With MACE-MPA-0 (machine-learned potential), we obtain for SrTlO6I [No. 149] a unit cell volume (Z = 1) of 145.6 Å³.